We ran r²SCAN on Y3Pd (Pnma) and found that its PDOS(E$_F$) of yttrium 4d orbitals per eV per atom of Y is 0.98 and its PDOS(E$_F$) of palladium 4d orbitals per eV per atom of Pd is 0.10.

When ZnInGa (C2/m) is calculated with r²SCAN, the PDOS(E$_F$) of zinc 3d orbitals per eV per atom of Zn is 0.011, the PDOS(E$_F$) of indium 5s orbitals per eV per atom of In is 0.13, the PDOS(E$_F$) of indium 5p orbitals per eV per atom of In is 0.29, the PDOS(E$_F$) of gallium 4s orbitals per eV per atom of Ga is 0.11 and the PDOS(E$_F$) of gallium 4p orbitals per eV per atom of Ga is 0.28.